Calculations on NiIrSr$_2$O$_6$ in I4/m, No. 87 with PBEsol yield a lowest optical phonon at the zone centre (negative if imaginary) of 24.35 cm⁻¹.

Calculations on Sr2SnBi2 in Cmc21 with PET-OMat-S (machine-learned potential) yield a lowest optical phonon at the zone centre (negative if imaginary) of 25.54 cm⁻¹.